Computed values

compound & space group & functional & result \\
\hline
NiPd2Sb6 & P-31m & r²SCAN & convex hull distance ΔE_hull 73 meV per atom; energy of cohesion 3.35 eV/atom; D(EF) 0.37 per eV per atom; unenhanced Sommerfeld coefficient γ 7.83 mJ/(mol K²); mass per unit volume 7.98 g cm⁻³; formation energy with SOC -0.218 eV/atom \\
Ni4PdCu3 & P2/c & r²SCAN & convex hull distance ΔE_hull 89 meV per atom; energy of cohesion 4.26 eV/atom; D(EF) 0.88 per eV per atom; unenhanced Sommerfeld coefficient γ 16.48 mJ/(mol K²); mass per unit volume 9.61 g cm⁻³ \\